Formula  Space group  Case  Theory  Result
wurtsalt ZnZrN2  -  -  r2SCAN  lattice thermal conductivity along the most conductive direction at 300 K (BTE, r2SCAN) 8.28 W/(m·K)
ordered Ta0.5Nb0.5O2  I41md  temperature: 300, grain: 20  r2SCAN  lattice thermal conductivity along the most conductive direction at 300 K (BTE, r2SCAN) 3.03 W/(m·K); isotropic average of the lattice thermal conductivity tensor at 300 K without isotopic disorder (phonon Boltzmann equation, r2SCAN meta-GGA) 2.69 W/(m·K); fractional four-phonon contribution to the inverse lifetime of heat-carrying phonons at 300 K from Boltzmann transport theory at the r2SCAN level 10.2 %; phonon MFP at 50% of cumulative κ_L at 300 K from the Boltzmann transport equation with r2SCAN 6.7 nm; BTE-calculated LTC along the a axis at 300 K using r2SCAN 2.52 W/(m·K); phonon thermal conductivity along b at 300 K from r²SCAN Boltzmann transport calculations 2.52 W/(m·K)
Th2N2Se  P-3m1  -  r2SCAN  lattice thermal conductivity along the most conductive direction at 300 K (BTE, r2SCAN) 19.07 W/(m·K)
LiCd5As3Se  Ibca  temperature: 300  r2SCAN+rVV10  lattice thermal conductivity along the most conductive direction at 300 K (BTE, r2SCAN) 0.57 W/(m·K); isotropic average of the lattice thermal conductivity tensor at 300 K without isotopic disorder (phonon Boltzmann equation, r2SCAN meta-GGA) 0.49 W/(m·K); fractional four-phonon contribution to the inverse lifetime of heat-carrying phonons at 300 K from Boltzmann transport theory at the r2SCAN level 18.2 %; phonon MFP at 50% of cumulative κ_L at 300 K from the Boltzmann transport equation with r2SCAN 31.7 nm; BTE-calculated LTC along the a axis at 300 K using r2SCAN 0.48 W/(m·K); phonon thermal conductivity along b at 300 K from r²SCAN Boltzmann transport calculations 0.57 W/(m·K)
Sr6HfO8  Fm-3m  -  r2SCAN  lattice thermal conductivity along the most conductive direction at 300 K (BTE, r2SCAN) 4.84 W/(m·K)
Mg2W3O8  P63mc  temperature: 300  r2SCAN  lattice thermal conductivity along the most conductive direction at 300 K (BTE, r2SCAN) 24.13 W/(m·K); isotropic average of the lattice thermal conductivity tensor at 300 K without isotopic disorder (phonon Boltzmann equation, r2SCAN meta-GGA) 20.14 W/(m·K); fractional four-phonon contribution to the inverse lifetime of heat-carrying phonons at 300 K from Boltzmann transport theory at the r2SCAN level 1.9 %; phonon MFP at 50% of cumulative κ_L at 300 K from the Boltzmann transport equation with r2SCAN 102.3 nm; BTE-calculated LTC along the a axis at 300 K using r2SCAN 24.13 W/(m·K); phonon thermal conductivity along b at 300 K from r²SCAN Boltzmann transport calculations 24.13 W/(m·K)
YPaO4  P4/mmm  temperature: 300  r2SCAN  lattice thermal conductivity along the most conductive direction at 300 K (BTE, r2SCAN) 12.57 W/(m·K); isotropic average of the lattice thermal conductivity tensor at 300 K without isotopic disorder (phonon Boltzmann equation, r2SCAN meta-GGA) 11.76 W/(m·K); fractional four-phonon contribution to the inverse lifetime of heat-carrying phonons at 300 K from Boltzmann transport theory at the r2SCAN level 3.5 %; phonon MFP at 50% of cumulative κ_L at 300 K from the Boltzmann transport equation with r2SCAN 13.1 nm; BTE-calculated LTC along the a axis at 300 K using r2SCAN 12.57 W/(m·K); phonon thermal conductivity along b at 300 K from r²SCAN Boltzmann transport calculations 12.57 W/(m·K)
rhombohedral aluminium carbide  -  -  r2SCAN+rVV10  lattice thermal conductivity along the most conductive direction at 300 K (BTE, r2SCAN) 29.50 W/(m·K)